| formula | case | theory | remark | n-SBH shift relative to the undoped interface [eV] |
|---|---|---|---|---|
| Ge in place of In at the interface of TiN(001) on InP(001) | 1.43×10¹⁴ per cm² | r2SCAN | a nearly equal site gives another shift; the Fermi level reaches a band edge; an idealized interface; this method failed its lab check on Si and Ge | -0.01 |
| Al(001)/Si(001) contact with Pt substituted for Al at the interface | 1.69×10¹⁴ atoms/cm² | HSE06 | an idealized interface; the same calculation in r2SCAN failed its lab check | -0.02 |